Compound	Symmetry	System	Method	Remark	Result
orthorhombic Zr3SnN	Cmcm	-	LDA	-	density of states N(E) averaged over approximately EF ± 0.2 eV 0.471 states/eV per atom
Ca2InSn2	P4/mbm	-	r²SCAN	-	ΔHf -0.59 eV/atom
tetragonal TaVRhIr	I-4m2	Mössbauer signal from 193Ir nuclei	r²SCAN	-	Ir isomer shift relative to Ir metal 1.35 mm/s
monoclinic BaBiGaO4	P21/m	-	r²SCAN	-	computed lowest direct energy gap with spin–orbit effects 3.23 eV
Ba2N2Br	C2/c	-1.6% uniaxial strain along [100]	r²SCAN	-	lowest zone-center optical phonon frequency (negative if imaginary) 59.89 cm^-1
2H-NbSe2	P63/mmc	-	HSE06+D3(BJ)	doubtful: a label or description may not fit the structure that was computed	ΔHf -0.95 eV/atom
hexagonal BaCaSi4	P6/mmm	2/2 superlattice	PET-OMAD-S (machine-learned potential)	-	stiffness matrix element C44 40.18 GPa; Voigt-Reuss-Hill Poisson ratio ν_VRH 0.396
RbAgF2	R-3m	-	PET-MAD-S 1.6+D3(BJ) (machine-learned potential)	-	lowest zone-center optical phonon frequency (negative if imaginary) 74.51 cm^-1
RuB2–Ge(111) interface	-	-	r²SCAN	-	interfacial energy σ 1.46 J/m²
tetragonal Ca4MgF10	I4/m	-	r²SCAN	-	11 component of the elastic stiffness tensor in Voigt notation 172 GPa; 12 component of the elastic stiffness tensor in Voigt notation 61.1 GPa; 13 component of the elastic stiffness tensor in Voigt notation 47.8 GPa; 33 component of the elastic stiffness tensor in Voigt notation 187 GPa; 44 component of the elastic stiffness tensor in Voigt notation 8.8 GPa; 66 component of the elastic stiffness tensor in Voigt notation 40.3 GPa
monoclinic MgAm2VO6	C2/m	-	r2SCAN+U	-	spin splitting between the valence band edges 2.01 eV; CBM offset between the two spin channels 1.50 eV
orthorhombic Fe4Se5	Cmcm	-	HSE06	not the ground state	computed bandgap 0.00 eV
Ti5NbAl6	Immm	-	r²SCAN	-	elastic shear modulus 80.4 GPa; Young's modulus (Y) 197 GPa; Poisson's coefficient ν 0.23; theoretical density 4.23 g/cm³; hydrostatic bulk modulus 120 GPa; elastic anisotropy index Aᵁ 0.99
rhombohedral ScZrS2	R3m	-	r²SCAN	-	plasma energy ħω_p 3.56 eV; square root of the mean-square Fermi velocity 3.58 ×10⁵ m/s; electrical resistivity times electron MFP 14.3 ×10⁻¹⁶ Ω m²; minimum plasma frequency 3.21 eV; maximum plasma frequency 4.18 eV; ρ × λ (best axis) 10.1 ×10⁻¹⁶ Ω m²
cubic YInF6	Fm-3m	Mg_Y	r2SCAN with HSE06 band edges	further charges may be stable	N_unpaired (q = 0) 1; N_unpaired (q = -1) 0.00
tetragonal CoRu3Ir12	P4/mmm	-	r²SCAN	-	magnetization M 0.00 μB/atom
cubic PdSnSb	F-43m	in the NiSnSb lattice	N12	-	density of states N(E) averaged over approximately EF ± 0.2 eV 0.547 states/eV per atom; ⟨vF⟩ 7.503 10⁵ m/s
orthorhombic MoPtPd	Imm2	-	WC	-	computed bandgap 0.00 eV
tetragonal Fe6Zn	P4/nmm	-	r²SCAN	-	magnetization M 0.00 μB/atom
SrCa2Cu9	R-3m	-	r²SCAN	-	σ_abs/V for a small spherical nanoparticle in water at λ = 400–700 nm 29 μm²/μm³; σ_abs/V for a small spherical nanoparticle in water at λ = 700–1350 nm 3.0 μm²/μm³
monoclinic MgY4Se7	Cm	+1% axial strain in the [010] direction	PBEsol	-	E_strained − E_unstrained 0.820 meV/atom; applied uniaxial stress (σ > 0 for tension) 1.076 GPa
film of orthorhombic SrSn(111) on tetragonal NiSi3P4(100), coincidence cell 2	-	-	r2SCAN+rVV10	this method failed a lab check: work of separation	W_sep 1.33 J/m²
tetragonal LaMgBi2	P4/mmm	-	r2SCAN+rVV10	-	La 5d partial density of states at the Fermi level per eV per La atom 0.64; La 4f partial density of states at the Fermi level per eV per La atom 0.15; Bi 6s partial density of states at the Fermi level per eV per Bi atom 0.019; Bi 6p partial density of states at the Fermi level per eV per Bi atom 0.47
YCoB4	I4/mmm	-	r²SCAN	-	bulk modulus B 203 GPa